Computed values

PET-OMat-S+D3(BJ) (machine-learned potential) gives CdHg2Zn3Se6 (space group Pmm2) a conventional cell volume (12 atoms) of 309.5 Å³.
DFT-PBEsol gives Ga₃GeIn₂ (space group No. 6) a conventional cell volume (6 atoms) of 123.0 Å³ and a volume per atom of 20.50 Å³.
EAM (force field) gives Au₄FePt (space group No. 12) a conventional cell volume (12 atoms) of 187.1 Å³.
MACE-MPA-0 (machine-learned potential) gives GeN₈Si₂Zr₃ (space group No. 6) a conventional cell volume of 195.6 Å³ and a number of formula units Z of 1.
rev-vdW-DF2 predicts that SrAs2O6 (space group P-31m) has a conventional cell volume of 113.9 Å³ and a number of atoms in the cell of 9.
PET-OMAD-S (machine-learned potential) gives CaCdIn10 (space group P6/mmm) a conventional cell volume (12 atoms) of 334.6 Å³ and a volume per atom of 27.88 Å³.
PET-OMat-S (machine-learned potential) gives CuBS2 (space group P21) a conventional cell volume of 127.0 Å³ and a number of formula units Z of 2.
r2SCAN+D3(BJ) gives BiIn₂ScTe₆ (space group No. 8) a conventional cell volume (20 atoms) of 647.3 Å³ and a volume per atom of 32.37 Å³.
DFT-r2SCAN gives SrNiN (space group P42/mmc) a conventional cell volume of 99.24 Å³ and a number of formula units Z of 2.
DFT-PBE gives bismuth oxysulphide (space group No. 139) a conventional cell volume of 185.8 Å³, a number of formula units Z of 2 and a volume per atom of 18.58 Å³.
r2SCAN+U gives Mn₃Ni₅O₁₂ (space group No. 148) a conventional cell volume (hexagonal axes) of 1126 Å³ and a number of atoms in the cell of 120.
GAM gives NbFe4Co (space group F-43m) (remark: doubtful) a conventional cell volume (24 atoms) of 314.0 Å³.
AM05 gives aluminium nitride a conventional cell volume of 42.06 Å³ and a number of atoms in the cell of 4.
DFT-PBE gives Cr₄In₈Tb (space group No. 42) a conventional cell volume (Z = 4) of 1122 Å³.
DFT-r2SCAN gives Ca2Ge2O6(O2) (space group P1) a conventional cell volume (Z = 3) of 488.5 Å³ and a volume per atom of 13.57 Å³.
rev-vdW-DF2 gives ScYZr (space group No. 156) a conventional cell volume (Z = 1) of 77.07 Å³.